crystal; space group; functional; shear modulus [GPa]; Young's modulus [GPa]; Poisson ratio; density [g/cm³]; universal anisotropy index
TiW; Amm2; DFT-r2SCAN; 74.1; 198; 0.34; 12; 0.03